DFT results

At the r2SCAN level, La2YAlO6 (P-6m2) shows a conventional cell volume (10 atoms) of 151.7 Å³. At the r2SCAN level, MnPd6Te (P4/mmm) shows a conventional cell volume (8 atoms) of 126.1 Å³.